Calculated properties

Ba3Al4O9 (P-1), Al_{i} by r2SCAN with HSE06 band edges (remark: further charges may be stable) => (+3/+2) level relative to the valence band maximum 2.19 eV, (+3/+2) level's depth below the conduction band minimum 3.22 eV, (+2/+1) level relative to the valence band maximum 3.18 eV, (+2/+1) level's depth below the conduction band minimum 2.24 eV
monoclinic ZrO2 (P21/c), Ca_{Zr}-Ca_{Zr} pair by r²SCAN (remark: the host may rearrange around Ca_Zr–Ca_Zr(0); the host may rearrange around Ca_Zr–Ca_Zr(-1)) => (0/-1) level relative to the valence band maximum 0.04 eV
TiGeO4 (P21/c), H_{i} by DD-RSH-CAM (remark: further charges may be stable) => (+1/0) level relative to the valence band maximum 3.40 eV, (+1/0) level's depth below the conduction band minimum 0.83 eV
amorphous In2O3, interstitial Ni, mean over sites by HSE06 (remark: this method failed its lab check; a learned potential made the glass; only 2 of 6 sites gave a value) => (+2/+1) level relative to the valence band maximum 2.52 eV, (+2/+1) level's depth below the conduction band minimum -0.37 eV
LuAG (Lu3Al5O12), Al_{i} by DD-RSH-CAM (remark: further charges may be stable) => (+3/+2) level relative to the valence band maximum 6.42 eV, (+3/+2) level's depth below the conduction band minimum 2.11 eV, (+2/+1) level relative to the valence band maximum 6.61 eV, (+2/+1) level's depth below the conduction band minimum 1.92 eV